We ran r2SCAN on ZrFeCoSi2 (#119) and found that its electric field gradient Vzz at Zr is -4.09 ×10²¹ V/m², its quadrupole asymmetry parameter for zirconium is 0.00, its Zr quadrupolar coupling magnitude is 17.4 MHz, its highest zero-field quadrupole resonance frequency of the Zr nuclei is 5.22 MHz, its electric field gradient Vzz at Fe is 0.73 ×10²¹ V/m² and its quadrupole asymmetry parameter for iron is 0.00. We ran SCAN on V substituting for Pt in fluorite-type PtAl2 (Fm-3m) (1 in 8) (remark: doubtful: it includes the strain energy of another functional's geometry) and found that its substitutional energy is 5.3 eV. When langasite-type Ba3Zn3(TeO6)(PO4)2 (at 300 K) is calculated with r2SCAN, the wavenumber below which modes carry 50% of the heat in a polycrystal with 100 nm grains is 43 1/cm and the wavenumber below which modes carry 90% of the heat in a polycrystal with 100 nm grains is 221 1/cm. When n-type carriers in Cd2ZnTe3 (#9) is calculated with HSE06 + spin-orbit coupling, the maximum PF/τ at room temperature is 1.3 ×10¹⁰ W/(m K² s), the maximum PF/τ at 600 K is 3.5 ×10¹⁰ W/(m K² s) and the maximum PF/τ at 900 K is 6.2 ×10¹⁰ W/(m K² s). When an atomically thin sheet of MoReS3Te (#31) (2 layers) is calculated with r²SCAN+D3(BJ)-ATM (remark: doubtful: the differences between the cells may be largely numerical noise or rounding), the density of states within about 0.2 eV of the Fermi energy is 0.593 states/eV per atom. When Ag2PbSnCl6 (#146) is calculated with r²SCAN+rVV10, the Ag–Cl nearest-neighbor distance is 2.60 Å, the Sn–Cl nearest-neighbor distance is 2.72 Å and the Pb–Cl nearest-neighbor distance is 2.82 Å. When Ti4Ta2C3As3 (C2/c) is calculated with r2SCAN, the density of electronic states at εF is 0.35 per eV per atom. We ran MACE-MPA-0 (machine-learned potential) on Hf3WCN3 (#38) and found that its average volume per atom is 11 Å³/atom. We ran r2SCAN on amorphous Fe61B29Cu10 (remark: a learned potential made the glass; this method failed its lab check) and found that its lattice thermal conductivity at room temperature is 0.84 W/(m·K). When VFe4Ga (#65) is calculated with r2SCAN, the electric field gradient Vzz at V is -1.80 ×10²¹ V/m², the quadrupole asymmetry parameter for vanadium is 0.59, the V quadrupolar coupling magnitude is 2.26 MHz, the highest zero-field quadrupole resonance frequency of the V nuclei is 0.466 MHz, the electric field gradient Vzz at Ga is 1.37 ×10²¹ V/m² and the quadrupole asymmetry parameter for gallium is 0.33. When PbMg4Te2SSe2 (#8) is calculated with PBEsol, the K0 is 55 GPa. When CsAgPo (#129) is calculated with PET-MAD-S 1.6 (machine-learned potential), the lowest ω_opt(Γ) (< 0 if imaginary) is 19.41 1/cm. When BaGa2Si2O8 (#14) is calculated with HSE06, the computed Eg^dir is 6.07 eV and the computed band-gap energy (incl. SOC) is 6.07 eV. We ran r2SCAN on SrMgSi2 (Pnma) and found that its interband imaginary permittivity ε″ at 0.5 eV is 14, its interband imaginary permittivity ε″ at 0.75 eV is 16, its interband imaginary permittivity ε″ at 1 eV is 17, its interband imaginary permittivity ε″ at 1.25 eV is 15, its interband imaginary permittivity ε″ at 1.5 eV is 13 and its interband imaginary permittivity ε″ at 2 eV is 13. When FeCoB (#69) is calculated with r2SCAN, the elastic constant C11 is 416 GPa, the elastic constant C12 is 177 GPa, the elastic constant C13 is 171 GPa, the elastic constant C22 is 491 GPa, the elastic constant C23 is 147 GPa and the elastic constant C33 is 478 GPa. When Pb3Ge3Si2 (#160) is calculated with EV93, the density of states within about 0.2 eV of the Fermi energy is 0.265 states/eV per atom. We ran r2SCAN on Li6Eu5Sn9 (#63) and found that its total magnetic moment per atom is 0.4 μB per atom. When n-type carriers in La3Au3Bi4 (#220) is calculated with r²SCAN + spin-orbit coupling (remark: The undoped crystal's own electrons and holes change the coefficient by 10 μV/K or more up to 10¹⁹ per cm³ at 600 K and up to 10²⁰ at 900 K, and the second set's often at heavier doping and lower temperature too. Those values hang on the gap, and on giving electrons and holes the same relaxation time. r2SCAN usually makes a gap too narrow. HSE06 gives these bands a gap of 0.49 eV), the Seebeck coefficient α for a doping density of 1e+18/cm³ at 900 K is -188 μV K⁻¹, the Seebeck coefficient α for a doping density of 1e+19/cm³ at 900 K is -209 μV K⁻¹, the Seebeck coefficient α for a doping density of 1e+20/cm³ at 900 K is -236 μV K⁻¹ and the Seebeck coefficient α for a doping density of 1e+21/cm³ at 900 K is -95 μV K⁻¹. We ran r2SCAN on La3Co2Sn4 (C2/m) and found that its K0 is 67 GPa. When Sr2SeBr2 (#166) is calculated with r²SCAN+rVV10, the Bader volume averaged over Sr sites is 19.6 Å3, the Bader volume averaged over Se sites is 41.8 Å3 and the Bader volume averaged over Br sites is 43.7 Å3. When P15H (#2) is calculated with r²SCAN + spin-orbit coupling, the spin splitting ΔEVB is 0.00 meV, the VB spin-splitting coefficient α is 0.00 eV Å, the conduction-band spin splitting is 0.00 meV and the spin-splitting parameter α of the conduction band is 0.00 eV Å. We ran r²SCAN+U on Mg2MnF6 (P-31m) and found that its me* in the ab plane is 0.54 m₀ and its electron effective mass along the c axis is 0.60 m₀. We ran r2SCAN on ScTi2NiIr2Al3 (Amm2) and found that its shear modulus of elasticity is 77.3 GPa, its modulus of elasticity in tension is 201 GPa, its Poisson ratio (ν) is 0.30, its theoretical density is 8.05 g cm⁻³, its bulk modulus of elasticity is 165 GPa and its elastic anisotropy index Aᵁ is 0.27. We ran r²SCAN+rVV10 on Rb5US6 (#12) and found that its formation energy from the elements is -1.4 eV per atom. When Sr3GaRhO6 (#167) is calculated with r2SCAN, the energy above hull (E_hull) is 0.0 meV atom⁻¹, the E_coh per atom is 5.20 eV per atom and the theoretical density is 6.06 g cm⁻³. We ran HSE06, with r²SCAN's spin-orbit correction on MgHg2Se3 (#36) (light: lamp, lifetime: 1, gap: HSE06, bands: semilocal) and found that its computed band gap Eg in the photovoltaic cell is 1.00 eV. When Ba3(BO3)As (#194) (at 300 K) is calculated with r2SCAN, the wavenumber below which modes carry 50% of the heat in a polycrystal with 100 nm grains is 50 1/cm and the wavenumber below which modes carry 90% of the heat in a polycrystal with 100 nm grains is 225 1/cm. When double perovskite Sr2HoRuO6 is calculated with r2SCAN, the effective hole mass parallel to b is 2.2 m₀ and the hole effective mass along a is 2.5 m₀. We ran r2SCAN on Y2MnIr3Si4 (#115) and found that its K0 is 162 GPa. We ran HSE06+BSE on Sr4TiGeO8 (Cmmm) and found that its binding energy of the lowest Q = 0 exciton is 0.779 eV, its E_opt (first bright exciton) is 3.864 eV and its refractive index at 589 nm including excitonic effects is 2.137. We ran r2SCAN on La2MgIr2 (#15) and found that its formation energy from the elements is -0.7 eV per atom. We ran r2SCAN on CaSnS2 (#14) and found that its CBM effective mass is 0.26 m₀.